BaAg2VSe3S (P1), (100) surface, ending in half a plane of Ba over Se and, on the other side, ending in half a plane of Ba over S / r2SCAN+rVV10 / mean specific surface energy: 0.55 J/m2 / directionally averaged mean tensile surface stress f: 0.1 N/m
monoclinic lithium vanadium fluoride (Li₃V₂F₈) (P2₁/c) / r2SCAN+U / μ_0M_s: 0.42 T / DOS spin polarization at EF: 100 %